Task: estimate the r²SCAN result for CdCr<sub>2</sub>SeS<sub>3</sub> (#44).
Answer: effective density of valence states at 300 K 2.4e+20 per cm³, distance to the next valence band of its spin 0.00 eV and distance to the valence top of the other spin 0.06 eV

Task: estimate the r²SCAN result for AgAl<sub>2</sub>OCl<sub>5</sub> (#61).
Answer: electron effective mass 0.51 electron masses

Task: estimate the r²SCAN result for the (101) surface of Ag2BeGeS4 (I-4).
Answer: surface energy 0.46 J/m²

Q: What does r²SCAN give for La<sub>2</sub>RhSi<sub>2</sub> (#12)?
A: The field gradient Vzz (Rh) is 15.6 ×10²¹ V/m² and the field gradient's asymmetry (Rh) is 0.13.

Q: What does r2SCAN+rVV10 give for RbAuBr<sub>2</sub>Cl (#12)?
A: The bulk over shear modulus is 3.30, the longitudinal sound speed is 2.33 km/s, the transverse sound speed is 1.08 km/s, the mean sound speed is 1.22 km/s, the Debye temperature is 116 K and the minimum lattice thermal conductivity is 0.25 W/(m K).

Q: What does r2SCAN with HSE06 band edges give for Mg on Dy's site in DyMoO4Cl (C2/m) (remark: 4f levels left out)?
A: The transition level above valence band (+1/0) is 0.34 eV, the transition level below conduction band (+1/0) is 3.46 eV, the transition level above valence band (0/-1) is 1.13 eV and the transition level below conduction band (0/-1) is 2.67 eV.

Q: What does r²SCAN give for MgScZr (I4mm)?
A: The lattice constant a is 3.263 Å, the lattice constant c is 13.20 Å, the density is 3.791 g/cm³, the mean distance to the nearest neighbour is 3.149 Å and the shortest distance between two atoms is 3.122 Å.

Q: What does r2SCAN+rVV10 with HSE06 band edges give for Se on the I site in trigonal SbI<sub>3</sub> (chemical potential limit: equilibrium with host decomposition phases) (remark: further charges may be stable)?
A: The formation energy with Fermi level in mid gap is 0.24 eV.

Task: estimate the HSE06 result for SrSnHgO<sub>2</sub>I<sub>2</sub> (#8).
Answer: computed smallest direct gap 3.029 eV

Q: What does r²SCAN give for C on the N site in Ti<sub>4</sub>SiN<sub>2</sub> (#63) (1/12 substitution)?
A: The lattice constant a is 3.146 Å, the lattice constant b is 10.16 Å, the lattice constant c is 10.63 Å, the mean distance from the doped site to its 6 nearest neighbours is 2.126 Å and the change in volume per atom is 0.401 %.

Q: What does r²SCAN give for Ba<sub>2</sub>Ag<sub>3</sub>Zn<sub>2</sub> (#12)?
A: The states at the Fermi level is 0.65 per eV per atom.

Task: estimate the r²SCAN result for Ag<sub>3</sub>TaS<sub>4</sub> (#215).
Answer: formation energy -0.58 eV per atom

Task: estimate the r²SCAN result for Ti2RuIr (P4/mmm).
Answer: formation energy -0.87 eV per atom

Task: estimate the HSE06 result for Y<sub>2</sub>ZrScP<sub>2</sub> (#71) (+1.6% isotropic strain within the (001) plane).
Answer: lowest optical phonon at the zone centre (negative if imaginary) 126.1 cm⁻¹

Q: What does r²SCAN give for Ca<sub>10</sub>AlTi<sub>8</sub>TaSi<sub>10</sub>O<sub>50</sub> (#2)?
A: The distance to the next valence band is 0.08 eV.

Task: estimate the r2SCAN+rVV10 result for TaOBr<sub>3</sub> (#136).
Answer: magnetic moment 0.00 μB per atom